DFT results

beta-InSe
functional: r2SCAN
conventional cell volume (8 atoms): 246.9 Å³
volume per atom: 30.86 Å³

SnTiS4 (Imma)
functional: PBE
conventional cell volume: 542.5 Å³
number of formula units Z: 4

InNa5O4 (P2/m)
functional: SevenNet-l3i5 (machine-learned potential)
conventional cell volume: 136.0 Å³
number of atoms in the cell: 10
volume per atom: 13.60 Å³

TiThLaCsO6 (P4/nmm)
functional: r2SCAN
conventional cell volume: 319.2 Å³
number of atoms in the cell: 20

rhombohedral CrCl3
functional: r²SCAN+rVV10
conventional cell volume (hexagonal axes): 530.2 Å³
number of atoms in the cell: 24

InNaSe2 (R-3m)
functional: PBEsol
conventional cell volume (hexagonal axes, 12 atoms): 284.6 Å³
volume per atom: 23.71 Å³

Al2PAs (P-4m2)
functional: GFN1-xTB (tight binding)
conventional cell volume: 85.79 Å³
number of formula units Z: 1

Na5In3O4 (Cmmm)
functional: PBE
remark: doubtful
conventional cell volume (24 atoms): 426.8 Å³

InFeNaF6 (P4_2nm)
functional: r²SCAN+U
conventional cell volume: 241.4 Å³
number of formula units Z: 2

ZrHfC2 (P6_3/mmc)
functional: r2SCAN
conventional cell volume: 102.0 Å³
number of formula units Z: 2

cubic double perovskite BiInCs2Cl6
functional: WC
conventional cell volume (Z = 4): 1406 Å³
volume per atom: 35.16 Å³

BaLaZn2Si2 (C2/m)
functional: r²SCAN+SOC
conventional cell volume (Z = 2): 295.3 Å³